Simulation summary

DFT (r2SCAN) predicts that Sr4RhPd [C2/c] has an electronic density of states at the Fermi level N(EF) of 0.54 per eV per atom.

r2SCAN shifted to the HSE06 gap gives K2DyNpO6 [Fm-3m] a lowest photon energy with direct absorption coefficient α_dir ≥ 10 μm⁻¹ of 4.01 eV, a coefficient of direct absorption for 589 nm light of 0.00 per μm and a theoretical maximum power conversion efficiency of a 0.5 μm thick solar cell from direct absorption of 0.2 %.

DFT (r2SCAN) predicts that Ti2V3Co [R-3m] has a bulk resistivity times mean free path along the axis where the product is largest of 23.7 ×10⁻¹⁶ Ω m².

DFT (r2SCAN) gives C15 NbCo2 a mean local plus induced spin moment per Co atom of 1.66 μ_B.

DFT (r2SCAN) predicts that Na4Ag3BaF12 [Im-3] has a VBM offset between the two spin channels of 0.84 eV and a conduction band edge splitting ΔEc between spin channels of 3.14 eV.

hybrid DFT (HSE06) predicts that the (011) surface of zinc silicate [Pbca] (SiO termination above O, from the bulk band edges) has a surface ionization energy of 8.34 eV.

DFT (r2SCAN) gives the (001) surface of LaRhSi [P4/nmm] a work function of 2.38 eV.

DFT (r2SCAN) gives Pt3Cu7 [C2/m] an elastic modulus c44 of 93.1 GPa, an elastic modulus c55 of 41.2 GPa, an elastic modulus c66 of 88.3 GPa, an elastic modulus c15 of 18.8 GPa, an elastic modulus c25 of 10.3 GPa and an elastic modulus c35 of -30.0 GPa.

DFT (PBEsol) gives a neutral Cs vacancy defect in CsCdCl2Br [P4/mmm] (calculated in a cell of 40 atoms) (remark: doubtful: the moment doesn't fit the electron count, so bands are partly filled on this k-mesh) a total spin moment per cell of 0.674 μ_B and a largest single-site spin moment (m_max) of 0.042 μ_B.

DFT (r2SCAN) predicts that Mg4Al [Immm] has a N(E) within ~0.2 eV of EF of 0.369 states/eV per atom, an arithmetic mean of the Voigt and Reuss shear moduli of 28.26 GPa, a VRH Young's modulus of 70.48 GPa, a Hill-averaged Poisson ratio of 0.247, a polycrystalline longitudinal elastic wave velocity vl of 6.544 km/s and a polycrystalline transverse sound velocity of 3.793 km/s.

DFT (r2SCAN) predicts that Cu3BSe4 [I-42m] has an ε″ (interband, 0.5 eV) of 52, an ε″ (interband, 0.75 eV) of 29, an ε″ (interband, 1 eV) of 18, an ε″ (interband, 1.25 eV) of 7.3, an ε″ (interband, 1.5 eV) of 2.5 and an ε″ (interband, 2 eV) of 1.3.

MACE-MPA-0 (machine-learned potential) predicts that CdZn2STe2 [I-4m2] has an E_f of -0.52 eV/atom.

r2SCAN+rVV10 predicts that LuBiCl6 [C2] has a hole DOS effective mass of 7.4 m0, a valence band effective density of states Nv at 300 K of 5.1e+20 cm⁻³ and an energy separation between the two highest valence bands of 0.37 eV.

DFT (r2SCAN) predicts that TiRuZn4 [F-43m] has a first-order pressure coefficient of the electronic gap of -1.4 meV/GPa, a computed V(dE_g/dV) of 0.22 eV, a computed derivative of the smallest direct gap with respect to ln V of -0.08 eV and a bulk modulus under hydrostatic loading of 159 GPa.

r2SCAN+rVV10 gives C8H14N4O4S2Zn [C2/c] an average Bader volume of Zn of 11.5 Å³, an average Bader volume of C of 8.1 Å³, an average Bader volume of O of 15.9 Å³, an average Bader volume of N of 15.1 Å³, an average Bader volume of H of 4.8 Å³ and an average Bader volume of S of 30.0 Å³.

r2SCAN+rVV10 gives C9H10CeNO12 [P-1] a net magnetization of 0.00 μ_B/atom.